DFT results

r2SCAN run on spinel CdAl2O4 in Fd-3m finished: unit cell volume = 589.6 Å³, number of formula units Z = 8, volume per atom = 10.53 Å³
PET-MAD-S 1.6 (machine-learned potential) run on AgPt2 in No. 11 finished: cell volume = 190.9 Å³, number of formula units Z = 4
r2SCAN run on Dy12O41Si11Ti in No. 8 finished: volume of the conventional unit cell = 1724 Å³, number of atoms in the cell = 130
vdW-DF-C09 run on Cl2Hg in No. 166 finished: volume of the unit cell (hexagonal axes, 9 atoms) = 221.7 Å³
PBEsol run on Ag5Au3Hf2 in No. 38 (remark: doubtful: it relaxed to a cell whose proportions differ from the given one's by over 8%) finished: unit cell volume = 351.7 Å³, number of atoms in the cell = 20
PBE run on ZnCd3O4 in P-43m finished: volume of the unit cell = 126.2 Å³, number of formula units Z = 1, volume per atom = 15.78 Å³
rVV10 run on Hf2Se4Te2Zr in No. 156 finished: volume of the conventional unit cell (Z = 1) = 248.9 Å³
r2SCAN run on Co4Zn5 in I4/mmm finished: unit cell volume = 223.4 Å³, number of atoms in the cell = 18
PBEsol run on OY3Zr in No. 221 finished: unit cell volume (5 atoms) = 108.3 Å³, volume per atom = 21.66 Å³
r2SCAN run on La4O19Re6 in No. 197 finished: volume of the unit cell = 742.4 Å³, number of formula units Z = 2
PBEsol run on BaV2O6·H2O in No. 19 finished: conventional cell volume (48 atoms) = 646.6 Å³
PBEsol run on O6RuSr2Zr in No. 123 (remark: not the ground state) finished: unit cell volume = 130.2 Å³, number of formula units Z = 1, volume per atom = 13.02 Å³
HSE06 run on CoSn in No. 63 finished: volume of the conventional unit cell (Z = 4) = 131.3 Å³, volume per atom = 16.41 Å³
PBEsol run on CdAlInTe4 in I-4 finished: unit-cell volume (14 atoms) = 460.5 Å³
r2SCAN run on K3SeF in Pm-3m finished: cell volume V (5 atoms) = 132.1 Å³
r2SCAN run on Bi2CdO6Rh in No. 146 finished: cell volume (hexagonal axes, 30 atoms) = 411.3 Å³
SevenNet-l3i5 (machine-learned potential) run on CoGe in No. 194 finished: conventional cell volume (Z = 2) = 65.84 Å³
r2SCAN run on Mg3Hf2TiIr3Ga3 in Imm2 finished: conventional cell volume (24 atoms) = 378.4 Å³, volume per atom = 15.76 Å³
SevenNet-0 (machine-learned potential) run on GaAl4Sb3As2 in R3m finished: cell volume (hexagonal axes) = 825.5 Å³, number of atoms in the cell = 30
r2SCAN run on CaN4Ni5 in No. 83 finished: unit cell volume (Z = 1) = 118.2 Å³
r2SCAN run on As4Ba3Pd4 in No. 47 finished: volume of the unit cell = 259.4 Å³, number of atoms in the cell = 11
r2SCAN run on Ca3N3Rh in No. 176 finished: volume of the unit cell = 227.4 Å³, number of formula units Z = 2, volume per atom = 16.24 Å³
r2SCAN+rVV10 run on rhombohedral Al4C3 in R-3m finished: conventional cell volume (hexagonal axes, Z = 3) = 240.0 Å³
r2SCAN run on CoDyZn2 in No. 166 finished: unit cell volume (hexagonal axes, Z = 3) = 203.6 Å³, volume per atom = 16.97 Å³